{"formula": "SrLaTa2O3N3", "sg": "P1", "case": "electrons", "xc": "HSE06 with spin–orbit coupling", "thermoelectric power (TEP) at 900 K with doping of 1e+18 per cubic centimetre [μV K⁻¹]": -638, "thermoelectric power (TEP) at 900 K with doping of 1e+19 per cubic centimetre [μV K⁻¹]": -441, "thermoelectric power (TEP) at 900 K with doping of 1e+20 per cubic centimetre [μV K⁻¹]": -252, "thermoelectric power (TEP) at 900 K with doping of 1e+21 per cubic centimetre [μV K⁻¹]": -106}
{"formula": "Ni2CoFe", "sg": "No. 65", "xc": "r2SCAN meta-GGA", "ratio of absorption cross-section to particle volume for a small sphere suspended in water at wavelengths of 400 to 700 nm [μm²/μm³]": 13, "ratio of absorption cross-section to particle volume for a small sphere suspended in water at wavelengths of 700 to 1350 nm [μm²/μm³]": 4.3}
{"formula": "MoNiMn2O6", "sg": "No. 146", "xc": "DFT (PBEsol)", "minimum optical phonon frequency ω_min at the Γ point (imaginary modes negative) [cm⁻¹]": 102.1}
{"formula": "TaI2Cl2", "sg": "No. 71", "case": "substitutional F on the Cl site, in equilibrium with the competing phases the host would decompose into", "xc": "r2SCAN+rVV10 with HSE06 band edges", "formation energy in the 0 charge state with the Fermi level at the valence band maximum [eV]": 0.09}
{"formula": "lithium cadmium borate", "sg": "No. 2", "lab value": "density 4.5 g/cm³ (α, triclinic)", "xc": "rev-vdW-DF2", "crystallographic density D_x [g/cm³]": 4.44, "formation energy with respect to competing phases [meV atom⁻¹]": -8}
{"formula": "AlMnYO5", "sg": "No. 55", "xc": "r2SCAN+U", "mean phonon frequency ⟨ω⟩ for Y atoms [cm⁻¹]": 195, "mean phonon frequency ⟨ω⟩ for Mn atoms [cm⁻¹]": 360, "mean phonon frequency ⟨ω⟩ for Al atoms [cm⁻¹]": 434, "mean phonon frequency ⟨ω⟩ for O atoms [cm⁻¹]": 486}
{"formula": "MgPt2Au", "sg": "I4/mmm", "xc": "r2SCAN meta-GGA", "principal EFG component V_zz at the Mg site [×10²¹ V/m²]": -0.69, "EFG asymmetry (Mg)": 0.00, "magnitude of C_Q(Mg) [MHz]": 3.31, "highest NQR transition frequency for Mg [MHz]": 0.993}
{"formula": "NbTaC2", "sg": "No. 160", "xc": "r2SCAN meta-GGA", "bulk modulus B [GPa]": 315}
{"formula": "RuCo2Mo", "sg": "No. 123", "xc": "r2SCAN meta-GGA", "intraband plasma frequency [eV]": 5.74, "root mean square (RMS) electron velocity on the Fermi surface [×10⁵ m/s]": 5.18, "ρλ [×10⁻¹⁶ Ω m²]": 8.13, "minimum plasma energy ħω_p [eV]": 5.67, "ħω_p (max) [eV]": 5.88, "resistivity × MFP along the best axis [×10⁻¹⁶ Ω m²]": 7.47}
{"formula": "Sc2SbBi", "sg": "P63/mmc", "case": "+1.5% biaxial strain in the (0001) plane", "xc": "HSE06 hybrid DFT", "minimum optical phonon frequency ω_min at the Γ point (imaginary modes negative) [cm⁻¹]": 56.89}
{"formula": "CdSiBi2", "sg": "No. 122", "xc": "r2SCAN+rVV10", "shear modulus of elasticity [GPa]": 18, "elastic modulus (E) [GPa]": 47}
{"formula": "In2Y2Se5", "sg": "No. 164", "xc": "r2SCAN+rVV10", "width of the transparency window above the lowest plasmon [eV]": 0.00, "width of the energy window where the principal components of Re ε differ in sign [eV]": 0.18, "C*": 4, "CIELAB L*": 61, "a*": 3, "CIELAB yellow-blue coordinate b*": -2}
{"formula": "AmLi2SiO4", "sg": "No. 121", "xc": "r2SCAN meta-GGA", "magnetic moment [μB per atom]": 0.88}
{"formula": "SnGeF6", "sg": "No. 15", "xc": "r2SCAN meta-GGA", "hole effective mass at 8 degrees from the crystallographic a direction [m_e]": 3.1, "hole effective mass along b [m_e]": 12, "hole effective mass at 8° from the normal to the ab plane [m_e]": 13}
{"formula": "AgBr4Cl", "sg": "No. 2", "xc": "r2SCAN+rVV10", "computed E_gap [eV]": 1.34}
{"formula": "Mg4Au3Ge", "sg": "P4/mmm", "xc": "r2SCAN meta-GGA", "reflectance at 450 nm [%]": 82, "reflectance at 550 nm [%]": 88, "reflectance at 633 nm [%]": 88, "reflectance at 650 nm [%]": 88}
{"formula": "LaRbO2", "sg": "No. 166", "case": "electrons in the conduction band", "xc": "HSE06 with spin–orbit coupling", "maximum S²σ/τ at room temperature [×10¹⁰ W/(m K² s)]": 11, "maximum S²σ/τ at 600 K [×10¹⁰ W/(m K² s)]": 32, "maximum S²σ/τ at 900 K [×10¹⁰ W/(m K² s)]": 64}
{"formula": "NbSr5N5", "sg": "No. 57", "xc": "r2SCAN shifted to the HSE06 gap", "computed E_onset − E_g [eV]": 0.46, "direct optical absorption onset E_onset at 10 μm⁻¹ [eV]": 3.16, "589 nm absorption coefficient due to k-conserving transitions [per μm]": 0.00, "maximum theoretical PV efficiency for a 0.5-micrometer-thick absorber (direct absorption only) [%]": 11.7}
{"formula": "ZrSnB2O6", "sg": "No. 148", "xc": "r2SCAN shifted to the HSE06 gap", "refractive index extrapolated to infinite wavelength": 2.01, "optical dielectric constant": 4.04, "refractive index n (λ = 589 nm)": 2.07, "optical birefringence (λ → ∞)": 0.068, "birefringence (λ = 589 nm)": 0.071, "V_d": 25}
{"formula": "Zn4S2SeTe", "sg": "P3m1", "case": "neutral Zn-on-Te antisite (site 1 of 2), 48-atom cell, from the pure elements", "xc": "DFT-LDA", "remark": "doubtful: it includes the strain energy of another functional's geometry", "defect formation enthalpy ΔH_f [eV]": 2.85}
{"formula": "TlCs2SbF6", "sg": "No. 146", "case": "121Sb nuclear gamma resonance (NGR) spectrum", "xc": "r2SCAN meta-GGA", "Sb IS vs. InSb [mm/s]": -7.32, "Sb quadrupole interaction eQV_zz [mm/s]": 11.74, "principal EFG component V_zz at the Sb site [×10²¹ V/m²]": -26.8, "EFG asymmetry (Sb)": 0.00}
{"formula": "NbCr2Ba4S9", "sg": "No. 150", "xc": "r2SCAN meta-GGA", "n(Ba 5p) per atom summed over filled states": 6.0, "barycentre of the filled part of the Ba 5p band referenced to the valence band edge E_v [eV]": -13.50, "n(Cr 3d) per atom summed over filled states": 4.7, "barycentre of the filled part of the Cr 3d band referenced to the valence band edge E_v [eV]": -2.96, "n(Nb 4d) per atom summed over filled states": 3.9, "n(S 3p) per atom summed over filled states": 5.0}
{"formula": "MgSe", "sg": "R3m", "lab value": "MgSe (zinc blende, F-43m): band gap 4.05 eV (300 K); MgSe (zincblende, F-43m): band gap 4.0 eV", "xc": "HSE06 hybrid DFT", "computed direct gap E_g^dir [eV]": 3.68, "computed energy gap including spin-orbit interaction [eV]": 3.55, "computed direct band gap with SOC [eV]": 3.55}
{"formula": "Bi2Sb4O8BrCl", "sg": "I4/mmm", "xc": "DFT (PBEsol)", "ΔE_f [eV/atom]": -1.31}
{"formula": "Al2Ga3In2P7", "sg": "No. 160", "case": "cell parameters taken from In2Ga3Al2As7", "xc": "HSE06 hybrid DFT", "computed min. direct gap [eV]": 1.312}
{"formula": "ZrUS3", "sg": "No. 62", "xc": "r2SCAN meta-GGA", "ΔE_f [eV/atom]": -1.85}
{"formula": "wurtzite CdS", "sg": "P63mc", "xc": "r2SCAN meta-GGA", "minimum optical phonon frequency ω_min at the Γ point (imaginary modes negative) [cm⁻¹]": 42.29}
{"formula": "RbSb2Te4", "sg": "No. 2", "xc": "r2SCAN+rVV10", "n(Rb 4p) per atom summed over filled states": 6.0, "barycentre of the filled part of the Rb 4p band referenced to the valence band edge E_v [eV]": -11.49, "n(Sb 5s) per atom summed over filled states": 1.9, "barycentre of the filled part of the Sb 5s band referenced to the valence band edge E_v [eV]": -8.95, "n(Sb 5p) per atom summed over filled states": 2.8, "n(Te 5s) per atom summed over filled states": 1.9}
{"formula": "Zr2Lu2O7", "sg": "No. 12", "xc": "r2SCAN shifted to the HSE06 gap", "direct optical absorption onset E_onset at 1 μm⁻¹ [eV]": 6.12, "computed E_onset − E_g [eV]": 0.31, "direct optical absorption onset E_onset at 10 μm⁻¹ [eV]": 6.70, "589 nm absorption coefficient due to k-conserving transitions [per μm]": 0.00, "maximum theoretical PV efficiency for a 0.5-micrometer-thick absorber (direct absorption only) [%]": 0.0}
{"formula": "GaAlPSb", "sg": "No. 26", "xc": "PBEsol+D3(BJ)", "electron band mass [m_e]": 0.16}
{"formula": "boron carbide", "sg": "No. 8", "xc": "BEEF-vdW", "remark": "in the model cell's axes, which needn't be the real crystal's", "elastic constant C11 [GPa]": 501, "elastic constant C12 [GPa]": 94.9, "elastic constant C13 [GPa]": 90.2, "elastic constant C33 [GPa]": 550, "elastic constant C44 [GPa]": 206, "elastic constant C66 [GPa]": 187}
{"formula": "GaCoTeO6", "sg": "No. 102", "case": "T = 300 K", "xc": "r2SCAN+U", "lattice thermal conductivity κ_L of an individual 100 nm crystallite along the a axis [W/(m K)]": 14, "intragrain lattice thermal conductivity along b for a grain size of 100 nm [W/(m K)]": 14, "lattice thermal conductivity κ_L of an individual 100 nm crystallite along the c axis [W/(m K)]": 15}